CdZn3Au2Ga2S8 (space group P1) by HSE -> lattice thermal conductivity along a at 300 K by the Boltzmann equation in HSE06 0.41 W/(m K), lattice thermal conductivity along b at 300 K by the Boltzmann equation in HSE06 0.35 W/(m K), lattice thermal conductivity along c at 300 K by the Boltzmann equation in HSE06 0.41 W/(m K), free path beyond which half of the heat is carried at 300 K by the Boltzmann equation in HSE06 2.0 nm, mean lattice thermal conductivity with one isotope of each element at 300 K by the Boltzmann equation in HSE06 0.39 W/(m K), share of the heat-carrying phonons' scattering that is by four-phonon collisions at 300 K by the Boltzmann equation in HSE06 24.7 %
Sc4Zr3O12 (space group P-1) by HSE -> lattice thermal conductivity along a at 300 K by the Boltzmann equation in HSE06 3.24 W/(m K), lattice thermal conductivity along b at 300 K by the Boltzmann equation in HSE06 3.52 W/(m K), lattice thermal conductivity along c at 300 K by the Boltzmann equation in HSE06 3.35 W/(m K), free path beyond which half of the heat is carried at 300 K by the Boltzmann equation in HSE06 39.4 nm, mean lattice thermal conductivity with one isotope of each element at 300 K by the Boltzmann equation in HSE06 3.45 W/(m K), share of the heat-carrying phonons' scattering that is by four-phonon collisions at 300 K by the Boltzmann equation in HSE06 14.5 %
stannite copper cadmium tin sulfide (space group I-42m) by HSE -> lattice thermal conductivity along a at 300 K by the Boltzmann equation in HSE06 6.75 W/(m K), lattice thermal conductivity along b at 300 K by the Boltzmann equation in HSE06 6.75 W/(m K), lattice thermal conductivity along c at 300 K by the Boltzmann equation in HSE06 5.80 W/(m K), free path beyond which half of the heat is carried at 300 K by the Boltzmann equation in HSE06 172.0 nm, mean lattice thermal conductivity with one isotope of each element at 300 K by the Boltzmann equation in HSE06 6.50 W/(m K), share of the heat-carrying phonons' scattering that is by four-phonon collisions at 300 K by the Boltzmann equation in HSE06 21.0 %
LaB3O6 (lanthanum metaborate) (space group C2/c) by HSE -> lattice thermal conductivity along a at 300 K by the Boltzmann equation in HSE06 6.26 W/(m K), lattice thermal conductivity along b at 300 K by the Boltzmann equation in HSE06 2.95 W/(m K), lattice thermal conductivity along c at 300 K by the Boltzmann equation in HSE06 2.83 W/(m K), free path beyond which half of the heat is carried at 300 K by the Boltzmann equation in HSE06 7.9 nm, mean lattice thermal conductivity with one isotope of each element at 300 K by the Boltzmann equation in HSE06 5.11 W/(m K), share of the heat-carrying phonons' scattering that is by four-phonon collisions at 300 K by the Boltzmann equation in HSE06 13.1 %
Be2Si2As3P (space group C2) by HSE -> lattice thermal conductivity along a at 300 K by the Boltzmann equation in HSE06 101.64 W/(m K), lattice thermal conductivity along b at 300 K by the Boltzmann equation in HSE06 99.58 W/(m K), lattice thermal conductivity along c at 300 K by the Boltzmann equation in HSE06 97.75 W/(m K), free path beyond which half of the heat is carried at 300 K by the Boltzmann equation in HSE06 681.9 nm, mean lattice thermal conductivity with one isotope of each element at 300 K by the Boltzmann equation in HSE06 100.61 W/(m K), share of the heat-carrying phonons' scattering that is by four-phonon collisions at 300 K by the Boltzmann equation in HSE06 7.7 %
Ba2HfTiO6 (space group P4mm) by HSE -> lattice thermal conductivity along a at 300 K by the Boltzmann equation in HSE06 6.31 W/(m K), lattice thermal conductivity along b at 300 K by the Boltzmann equation in HSE06 6.31 W/(m K), lattice thermal conductivity along c at 300 K by the Boltzmann equation in HSE06 6.01 W/(m K), free path beyond which half of the heat is carried at 300 K by the Boltzmann equation in HSE06 18.5 nm, mean lattice thermal conductivity with one isotope of each element at 300 K by the Boltzmann equation in HSE06 6.24 W/(m K), share of the heat-carrying phonons' scattering that is by four-phonon collisions at 300 K by the Boltzmann equation in HSE06 7.6 %
Li2AgTaTe4 (space group P-42m) by HSE -> lattice thermal conductivity along a at 300 K by the Boltzmann equation in HSE06 0.77 W/(m K), lattice thermal conductivity along b at 300 K by the Boltzmann equation in HSE06 0.77 W/(m K), lattice thermal conductivity along c at 300 K by the Boltzmann equation in HSE06 3.49 W/(m K), free path beyond which half of the heat is carried at 300 K by the Boltzmann equation in HSE06 28.1 nm, mean lattice thermal conductivity with one isotope of each element at 300 K by the Boltzmann equation in HSE06 1.69 W/(m K), share of the heat-carrying phonons' scattering that is by four-phonon collisions in HSE06 at 300 K 24 %
GdTaO4 (space group P2/c) by HSE (remark: without scattering by spins) -> lattice thermal conductivity along a at 300 K by the Boltzmann equation in HSE06 7.12 W/(m K), lattice thermal conductivity along b at 300 K by the Boltzmann equation in HSE06 4.34 W/(m K), lattice thermal conductivity along c at 300 K by the Boltzmann equation in HSE06 7.16 W/(m K), mean lattice thermal conductivity with one isotope of each element at 300 K by the Boltzmann equation in HSE06 6.28 W/(m K), lattice thermal conductivity in its best direction at 300 K by the Boltzmann equation in HSE06 7.84 W/(m K)
monoclinic double perovskite Sr2InNbO6 by HSE -> lattice thermal conductivity along a at 300 K by the Boltzmann equation in HSE06 3.67 W/(m K), lattice thermal conductivity along b at 300 K by the Boltzmann equation in HSE06 3.50 W/(m K), lattice thermal conductivity along c at 300 K by the Boltzmann equation in HSE06 3.71 W/(m K), free path beyond which half of the heat is carried at 300 K by the Boltzmann equation in HSE06 25.0 nm, mean lattice thermal conductivity with one isotope of each element at 300 K by the Boltzmann equation in HSE06 3.66 W/(m K), share of the heat-carrying phonons' scattering that is by four-phonon collisions at 300 K by the Boltzmann equation in HSE06 9.7 %